Within r²SCAN+rVV10, RbAgNpTe₃ (Cmcm) is found to have an energy above the ground-state hull of 1 meV per atom, a cohesive energy of the solid of 3.74 eV per atom, a ρ of 6.68 g cm⁻³ and a formation enthalpy with spin-orbit coupling of -0.994 eV per atom.

K₂CdPt₂O₆ (C2/m) was studied in r²SCAN, where its energy above the ground-state hull equals 0.0 meV per atom, its cohesive energy of the solid equals 3.96 eV per atom, its ρ equals 6.98 g cm⁻³ and its formation enthalpy with spin-orbit coupling equals -1.146 eV per atom.

AgRuF₇ (P2₁/c) was studied in r²SCAN+rVV10, where its energy above the ground-state hull equals 0.0 meV per atom, its cohesive energy of the solid equals 3.56 eV per atom and its ρ equals 4.65 g cm⁻³.

Within r²SCAN, Sr2HoOsO6 (C2/m) (remark: 4f levels left out) is found to have an energy above the ground-state hull of 0.0 meV per atom, a ρ of 7.58 g cm⁻³, a total magnetic moment μ_tot excluding 4f electrons of 0.00 μB per formula unit and a formation enthalpy with spin-orbit coupling of -2.766 eV per atom.

Ba₂TeO₅ (C2/c) was studied in r²SCAN, where its energy above the ground-state hull equals 38 meV per atom, its cohesive energy of the solid equals 4.83 eV per atom, its ρ equals 6.27 g cm⁻³ and its formation enthalpy with spin-orbit coupling equals -2.252 eV per atom.

Rb₂SnO₃ (Cmcm) was studied in r²SCAN, where its energy above the ground-state hull equals 0.0 meV per atom, its cohesive energy of the solid equals 3.97 eV per atom, its ρ equals 4.88 g cm⁻³ and its formation enthalpy with spin-orbit coupling equals -1.753 eV per atom.

In the lab, Mn(OH)2 (P-3m1) shows a density of 3.25 g/cm³ (pyrochroite). pyrochroite Mn(OH)₂ was studied in r²SCAN+U+rVV10, where its energy above the ground-state hull equals 0.0 meV per atom and its ρ equals 3.38 g cm⁻³.

Within r²SCAN, BaIn₂As₂O₇ (R32) is found to have an energy above the ground-state hull of 138 meV per atom, a cohesive energy of the solid of 4.49 eV per atom and a ρ of 4.32 g cm⁻³.

Within r²SCAN+rVV10, La₂HBr₃ (C2/m) is found to have an energy above the ground-state hull of 53 meV per atom, a cohesive energy of the solid of 4.25 eV per atom and a ρ of 5.05 g cm⁻³.

RbNa2BS3 (Pmmn) was studied in r²SCAN+rVV10, where its energy above the ground-state hull equals 12 meV per atom, its cohesive energy of the solid equals 3.81 eV per atom and its ρ equals 2.35 g cm⁻³.

Within r²SCAN+rVV10, C₁₂H₁₄N₄O₆ (P1̄) is found to have an energy above the ground-state hull of 200 meV per atom, a cohesive energy of the solid of 4.89 eV per atom and a ρ of 1.57 g cm⁻³.

Within r²SCAN, Fr₂Pu₂O₇ (C2/m) is found to have an energy above the ground-state hull of 0.0 meV per atom, a ρ of 7.93 g cm⁻³ and a formation enthalpy with spin-orbit coupling of -2.636 eV per atom.